Simulation summary

According to r2SCAN+rVV10, a film of ErMg(110) on Ti5Si3(10-10) has a work of separation of 3.02 J/m², a shortest distance across the interface of 2.81 angstrom and a ΔΦ (ErMg relative to Ti5Si3) of 0.21 eV. At the r2SCAN level, Cs2YAgBr6 (Fm-3m, no. 225) shows an E_form of -1.9 eV atom⁻¹. According to r2SCAN, BeAl2SiP4 (I-42m, no. 121) has a cell volume per atom of 19 Å^3/atom. At the HSE06 + spin-orbit coupling level, electrons in Ba2LaSbO6 (C2/m) shows a maximum power factor divided by relaxation time at 300 K with a Seebeck coefficient magnitude of at least 100 μV/K of 6.2 ×10¹⁰ W/(m K² s). According to r2SCAN, the ScMg2Ag (100) surface (F-43m, no. 216) (outermost layer MgAg, subsurface ScMg) has a WF of 3.6 eV. At the r2SCAN+rVV10 and r2SCAN level, AuInSe2 (I-42m, no. 121) shows a main Raman peak position of 206 cm⁻¹, a percent area of the most intense Raman band of 31, a scattering efficiency of the strongest Raman line of 2800 ×10⁻⁹ per cm per sr, a sum of the scattering efficiencies of all Raman lines of 9000 ×10⁻⁹ per cm per sr and an orientationally averaged clamped-ion permittivity of 6.92. At the r2SCAN level, Ti5SnSi2 (I4/mcm, no. 140) shows a DOS at EF of 0.76 per eV per atom. At the r2SCAN+rVV10 level, CuTeSeCl (P21/c, no. 14) shows an effective mass of electrons at an angle of 13° to the crystallographic a axis of 5.2 m_e and an electron effective mass perpendicular to that direction of 0.73 m_e. According to r2SCAN, Sr3Pd4Ga4 (I-43m, no. 217) has a L* (CIELAB colour) of 74, a CIE 1976 a* coordinate of 18, a yellowness (b*) of -1 and a metric chroma C*ab of 18. According to r2SCAN+rVV10, Ca3Sc2Bi4 (C2/m) has a solar absorptivity of the opaque material of 57 %, a VLT (10 nm film) of 31 %, a spectral extent of optical hyperbolicity of 0.00 eV and a mean imaginary part of the interband dielectric function from 800 to 2500 nm of 8.9. At the r2SCAN level, PdGeF6 (R-3, no. 148) (T = 300 K) shows a lattice thermal conductivity of 7.6 W/(m·K), a κ_lat without phonon-isotope scattering of 7.7 W/(m·K), a lattice contribution to the thermal conductivity with 100 nm grains of 4.8 W/(m·K), a lattice thermal diffusivity of 2.8 mm²/s, a CV/V of 2.69 MJ/(m³ K) and a heat-capacity-weighted anharmonic phonon linewidth as a percentage of frequency of 2.3. According to r2SCAN+rVV10, C17H11ClO2 (P21) has a c-axis hole effective mass of 11 m_e, a hole mass along the b-axis of 21 m_e and a hole effective mass along a of 24 m_e.